Computed values

Crystal; Space group; Method; Vzz at the Al nucleus [×10²¹ V/m²]; Asymmetry parameter of the electric field gradient at Al; Al NQCC (absolute value) [MHz]; Maximum aluminum nuclear quadrupole resonance (NQR) frequency [MHz]; Vzz at the As nucleus [×10²¹ V/m²]; Asymmetry parameter of the electric field gradient at As
AlAsBr6; C2/m, monoclinic; r2SCAN+rVV10; -1.70; 0.22; 6.04; 1.79; 17.2; 0.80